Computed values

According to LDA, RbCl in No. 160 has a cell volume (hexagonal axes, Z = 6) of 387.1 Å³ and a volume per atom of 32.26 Å³.
At the LDA level, TiSnS4 in No. 74 shows a conventional cell volume of 495.8 Å³, a number of formula units Z of 4 and a volume per atom of 20.66 Å³.
At the r2SCAN level, C15 NbCr2 shows a unit cell volume (24 atoms) of 331.0 Å³ and a volume per atom of 13.79 Å³.
According to PBE+D3(BJ), Mo2S3Se in No. 25 has a unit cell volume of 214.7 Å³, a number of formula units Z of 2 and a volume per atom of 17.89 Å³.
At the PBE level, goethite (HFeO2) shows a cell volume V of 140.6 Å³ and a number of formula units Z of 4.
According to r2SCAN+rVV10, NiPtS2Br2 in R-3m has a unit cell volume (hexagonal axes) of 382.0 Å³ and a number of atoms in the cell of 18.
At the r2SCAN level, LiNi2Se2 in P-3m1 shows a unit cell volume of 81.25 Å³ and a number of atoms in the cell of 5.
At the r2SCAN level, Mo7Ru in No. 229 shows a unit cell volume of 247.4 Å³ and a number of formula units Z of 2.
At the LDA level, CsBa2PCl2 in No. 187 shows a unit cell volume of 204.8 Å³, a number of atoms in the cell of 6 and a volume per atom of 34.13 Å³.
At the SevenNet-0 (machine-learned potential) level, Y2OS2 in No. 14 shows a unit cell volume (Z = 4) of 392.1 Å³.
At the PET-OMat-S (machine-learned potential) level, half-Heusler MgPtSb shows a volume of the unit cell of 257.0 Å³ and a number of formula units Z of 4.
At the r2SCAN level, Na2NbVN4 in Pc shows a volume of the unit cell of 231.4 Å³ and a number of formula units Z of 2.
At the r2SCAN level, Ta2AlB6 in No. 191 shows a conventional cell volume (Z = 1) of 80.55 Å³ and a volume per atom of 8.950 Å³.
At the r2SCAN level, corundum-type Ti2O3 shows a unit-cell volume (hexagonal axes) of 309.3 Å³ and a number of atoms in the cell of 30.
According to SevenNet-l3i5 (machine-learned potential), NaScZr2O6 in No. 121 has a cell volume V (Z = 2) of 259.9 Å³.
According to PBEsol, YAuGa in No. 194 has a volume of the conventional unit cell of 120.9 Å³ and a number of atoms in the cell of 6.